Computed values

[strained cells' levels (r2SCAN, without spin-orbit coupling)] In₂Al₂SnTe₄ (No. 5), temperature: 600, bands: hse06, carriers: electrons, doping: 19: deformation potential Ξ of the conduction band = 2.1 eV